Calculations on PbSiO3 in P2/c with revTPSS yield a cell volume (60 atoms) of 901.8 Å³ and a volume per atom of 15.03 Å³.

With r2SCAN+U, we obtain for Sr2Ca2NiO5 in #12 a cell volume of 282.4 Å³ and a number of formula units Z of 2.

Calculations on Al4GaP4As in #44 with DFT-PBEsol yield a cell volume of 417.0 Å³ and a number of formula units Z of 2.

With r2SCAN+rVV10, we obtain for Cs3PuS3 in #2 a cell volume (14 atoms) of 566.2 Å³.

With SevenNet-0 (machine-learned potential), we obtain for inverse spinel Fe3O4 a cell volume of 627.3 Å³, a number of atoms in the cell of 56 and a volume per atom of 11.20 Å³.

Calculations on Ir8Rh2Co in #12 with PET-OMat-S (machine-learned potential) yield a cell volume of 310.2 Å³ and a number of formula units Z of 2.

Calculations on Mo3Rh2Co in P-6m2 with mBEEF yield a cell volume (Z = 1) of 83.03 Å³.

With DFT-r2SCAN, we obtain for CdTe in #181 a cell volume (6 atoms) of 187.2 Å³.

Calculations on Rb4KNaBi2 in #187 with DFT-r2SCAN yield a cell volume of 372.4 Å³, a number of atoms in the cell of 8 and a volume per atom of 46.55 Å³.

Calculations on Ba2V2O7 in #12 with DFT-HSE06 yield a cell volume (22 atoms) of 406.9 Å³.

Calculations on GeF2 in #19 with rev-vdW-DF2 yield a cell volume of 188.9 Å³ and a number of formula units Z of 4.

With vdW-DF-cx, we obtain for BaRh6Si4 in P-6m2 a cell volume of 167.0 Å³ and a number of formula units Z of 1.

With DFT-r2SCAN, we obtain for Y2RuCo in #225 a cell volume of 304.3 Å³, a number of atoms in the cell of 16 and a volume per atom of 19.02 Å³.

Calculations on NaInV2O6 in C2/c with PBE+U yield a cell volume of 652.4 Å³ and a number of formula units Z of 4.

With DFT-PBE, we obtain for TiCr6Sn6 in #65 a cell volume (Z = 2) of 464.4 Å³.

With PET-OMat-S (machine-learned potential), we obtain for NbW2MoSi8 in Cmmm a cell volume of 333.9 Å³ and a number of atoms in the cell of 24.